First-principles data

stannite HgCu$_{2}$SiTe$_{4}$ in #121 by HSE06 -> volume of the conventional unit cell 451.5 Å³, number of formula units Z 2
Al$_{2}$CuPd in #225 by r2SCAN -> unit-cell volume 217.5 Å³, number of atoms in the cell 16
AlGaInTe$_{3}$ in #8 by SevenNet-l3i5+D3(BJ) (machine-learned potential) -> unit-cell volume (Z = 4) 749.6 Å³
Bi6O8S in R-3 by PBEsol -> unit cell volume (hexagonal axes, Z = 3) 783.0 Å³
Ca2LaTaO6 in R-3 by AM05 -> cell volume (hexagonal axes) 429.7 Å³, number of formula units Z 3
BiInO4 in I41md by r2SCAN -> unit-cell volume 322.1 Å³, number of formula units Z 4
NaGeI3 in R3c by r2SCAN+rVV10 -> unit cell volume (hexagonal axes, Z = 6) 1089 Å³
In$_{2}$Cu$_{3}$ in #164 by r2SCAN -> conventional cell volume 83.10 Å³, number of atoms in the cell 5
V8O in P42/mnm by r2SCAN -> unit cell volume (Z = 2) 223.0 Å³
SnSi$_{7}$ in #156 by GFN1-xTB (tight binding) -> unit cell volume 184.2 Å³, number of formula units Z 1, volume per atom 23.03 Å³
MgCaLi$_{4}$Si$_{2}$ in #160 by PBEsol -> unit-cell volume (hexagonal axes, Z = 3) 438.3 Å³
C$_{2}$H$_{6}$N$_{10}$S$_{2}$ in #2 by PET-OMat-S+D3(BJ) (machine-learned potential) -> unit cell volume 211.5 Å³, number of atoms in the cell 20
Al$_{4}$P$_{3}$N in #215 by LAK -> unit cell volume 141.0 Å³, number of formula units Z 1
ZnY$_{4}$S$_{3}$ in #139 by r2SCAN -> unit cell volume 353.6 Å³, number of atoms in the cell 16, volume per atom 22.10 Å³
Co$_{3}$Li$_{2}$O$_{6}$ in #164 by r2SCAN+U+rVV10 -> unit cell volume (Z = 2) 185.2 Å³, volume per atom 8.420 Å³
CoNiBe2 in Fm-3m by PBEsol -> volume of the conventional unit cell (16 atoms) 135.7 Å³